formula, symmetry, case, method, remark, result
zircon-type O4SiZr, -, complex formed by a missing silicon atom and fluorine replacing oxygen, r2SCAN, F_O–v_Si(+1) can rearrange into a lower defect; the host may rearrange around F_O–v_Si(+1); F_O–v_Si can rearrange into a lower defect, (0/+1) defect level above the top of the valence band 1.05 eV
tetragonal N2Sr2Zn, No. 139, aluminum replacing zinc, r2SCAN with HSE06 band edges, -, (0/+1) defect level above the top of the valence band 1.05 eV; (0/+1) defect level below the bottom of the conduction band 0.62 eV
monoclinic O2Zr, -, complex formed by yttrium replacing zirconium and strontium replacing zirconium, r2SCAN, the host may rearrange around Sr_Zr–Y_Zr(-1), (-3/-1) defect level above the top of the valence band 0.90 eV
trigonal FOY, -, molybdenum interstitial defect, HSE06, further charges may be stable, (+2/+3) defect level above the top of the valence band 2.20 eV; (+2/+3) defect level below the bottom of the conduction band 4.44 eV; (+1/+2) defect level above the top of the valence band 4.14 eV; (+1/+2) defect level below the bottom of the conduction band 2.51 eV; (0/+1) defect level above the top of the valence band 5.51 eV; (0/+1) defect level below the bottom of the conduction band 1.14 eV
orthorhombic perovskite CaF3K, -, fluorine self-interstitial, HSE06, -, (0/+1) defect level above the top of the valence band 0.63 eV; (0/+1) defect level below the bottom of the conduction band 8.34 eV; (-1/0) defect level above the top of the valence band 2.47 eV; (-1/0) defect level below the bottom of the conduction band 6.49 eV
rutile HfO2, No. 136, missing hafnium atom, HSE06, further charges may be stable, (-4/+1) defect level above the top of the valence band 1.36 eV; (-4/+1) defect level below the bottom of the conduction band 4.27 eV
stannite Cu2CdSiTe4, I-42m, Cd vacancy, r2SCAN+rVV10 with HSE06 band edges, further charges may be stable, (-1/0) defect level above the top of the valence band 0.04 eV; (-1/0) defect level below the bottom of the conduction band 1.25 eV; (-2/-1) defect level above the top of the valence band 0.16 eV; (-2/-1) defect level below the bottom of the conduction band 1.13 eV
monoclinic Cl2H6MgN2, No. 12, manganese replacing magnesium, HSE06, "The perfect crystal gains by a distortion that a defect or a carrier set off in another calculation, so it is probably unstable at 0 K, and these numbers are for the undistorted form", (0/+1) defect level above the top of the valence band 1.53 eV; (0/+1) defect level below the bottom of the conduction band 4.84 eV
CsNiCl3-type Br3CdCs, -, hydrogen interstitial defect, HSE06, -, (-1/+1) defect level above the top of the valence band 2.68 eV; (-1/+1) defect level below the bottom of the conduction band 1.43 eV
hafnon (HfO4Si), -, complex formed by a silicon-on-hafnium antisite and a silicon-on-hafnium antisite, PBE0, Si_Hf–Si_Hf(+4) may not be converged, (+3/+4) defect level above the top of the valence band 0.42 eV
rhombohedral CdMgSe2, No. 160, lithium replacing cadmium, r2SCAN+rVV10 with HSE06 band edges, further charges may be stable, (-1/0) defect level above the top of the valence band 0.48 eV; (-1/0) defect level below the bottom of the conduction band 1.83 eV
MgHf2O5, Cmcm, Li on Mg's site, r2SCAN with HSE06 band edges, -, (-1/0) defect level above the top of the valence band 1.47 eV; (-1/0) defect level below the bottom of the conduction band 4.98 eV